Formula; Space group; Method; Volume of the unit cell [Å³]; Number of formula units Z
triclinic Sr₃CaB₈O₁₆; #1; DFT-r2SCAN; 276.1; 1